compound & space group & theory & remark & result \\
\hline
glassy Si–Ca–B–Al–O (15.9 at.% Si, 9.7 at.% Ca, 7.4 at.% B, 5.8 at.% Al and 61.2 at.% O) & - & r2SCAN+rVV10 & a learned potential made the glass & density 2.570 g/cm³; Young's modulus 59.5 GPa; mean coordination of the cations 4.42; mean bond length 1.894 Å; formation energy -3.04 eV/atom \\
ScRu3B2 & P6/mmm & r2SCAN & - & density 8.15 g/cm³; energy above competing phases 150 meV/atom; cohesive energy 6.36 eV/atom; states at Fermi level 0.57 per eV per atom \\